r2SCAN run on Pd2RhYB [P4/mmm] finished: unit cell volume = 76.55 Å³, number of atoms in the cell = 5
PBEsol run on WGeO4 [Cmmm] finished: cell volume (Z = 2) = 123.5 Å³, volume per atom = 10.29 Å³
LDA run on GaY2P3 [P-6m2] finished: cell volume (Z = 1) = 121.0 Å³
PET-OMAD-S (machine-learned potential) run on In4AlAs5 [I-4m2] finished: cell volume V = 542.0 Å³, number of atoms in the cell = 20
SCAN+rVV10 run on Re4W2Ti [I4mm] finished: cell volume (Z = 2) = 208.5 Å³, volume per atom = 14.90 Å³
r²SCAN+rVV10 run on MoZrTi2Te8 [P2/m] (remark: not the ground state) finished: unit cell volume (12 atoms) = 336.5 Å³, volume per atom = 28.04 Å³
r2SCAN run on BiSm2SbO7 [C2221] finished: unit cell volume (Z = 4) = 633.6 Å³
r2SCAN run on Ba3Si4P6 [P21/m] finished: cell volume (Z = 2) = 633.6 Å³
r2SCAN run on ZrMn6Ga2Ge4 [P6/mmm] finished: unit cell volume = 185.4 Å³, number of atoms in the cell = 13
SevenNet-l3i5 (machine-learned potential) run on Re2Hf [P63/mmc] finished: volume of the unit cell = 209.2 Å³, number of formula units Z = 4
r²SCAN+rVV10 run on In2Sr6ON [Fm-3m] finished: cell volume = 1136 Å³, number of formula units Z = 4, volume per atom = 28.41 Å³
r2SCAN run on Co2TiMg [Fm-3m] finished: unit cell volume (Z = 4) = 211.2 Å³
r²SCAN+rVV10 run on Pb2SSe [R-3m] finished: unit cell volume (hexagonal axes, 12 atoms) = 330.5 Å³, volume per atom = 27.54 Å³
HISS+SOC run on CaLaZnSbO6 [Cm] finished: cell volume V (Z = 2) = 245.4 Å³
PBEsol run on MnP-type IrSi [Pnma] finished: unit cell volume = 111.9 Å³, number of formula units Z = 4
r²SCAN+D3(BJ)-ATM run on RuTi2 [Cmcm] finished: volume of the unit cell = 180.7 Å³, number of formula units Z = 4, volume per atom = 15.06 Å³